Calculated properties

AcFeCoSi2 in I-4m2
functional: r²SCAN
net magnetic moment μ: 0.00 μ_B/atom

IrPt4 in R-3m
functional: r²SCAN
imaginary part of the dielectric constant due to interband transitions at 0.5 eV: 234
imaginary part of the dielectric constant due to interband transitions at 0.75 eV: 95
imaginary part of the dielectric constant due to interband transitions at 1 eV: 55
imaginary part of the dielectric constant due to interband transitions at 1.25 eV: 37
imaginary part of the dielectric constant due to interband transitions at 1.5 eV: 30
imaginary part of the dielectric constant due to interband transitions at 2 eV: 23

chalcopyrite ZnSiAs2, Si_{i}
functional: r2SCAN with HSE06 band edges
number of unpaired spins in charge state +2: 0.00
number of unpaired spins in charge state 0: 0.00
number of unpaired spins in charge state -1: 1
number of unpaired spins in charge state -2: 0.00

Sc4PS2 in Cmcm
functional: r²SCAN
remark: metallic, and in good metals electrons carry most of the heat
Pugh's ratio B/G: 2.01
longitudinal acoustic velocity: 6.93 km/s
transverse sound velocity: 3.79 km/s
average elastic wave velocity vm: 4.23 km/s
Debye temperature: 475 K
amorphous limit of the lattice thermal conductivity: 1.1 W/m·K

BAl5N4P2 in P3m1
functional: PET-MAD-S 1.6 (machine-learned potential)
lowest optical-branch frequency at the BZ center (negative for an imaginary mode): 85.95 cm⁻¹

TaMoO4 in I41md
functional: r2SCAN+U
C11: 582 GPa
C12: 44.6 GPa
C13: 183 GPa
C33: 263 GPa
C44: 90.6 GPa
C66: 39.5 GPa

BaNb2O6 in Pbam, Nb_{i}
functional: HSE
remark: further charges may be stable
transition level (3+/5+) above Ev: 2.85 eV
transition level (3+/5+) below Ec: 1.23 eV
triple donor level (2+/3+) above Ev: 3.19 eV
triple donor level (2+/3+) below Ec: 0.89 eV
double donor level (+/2+) above Ev: 3.58 eV
double donor level (+/2+) below Ec: 0.50 eV

BaNiF5 in P212121
functional: r2SCAN+U
average Bader charge of Ba: 1.76 e
average Bader charge of Ni: 1.73 e
average Bader charge of F: -0.70 e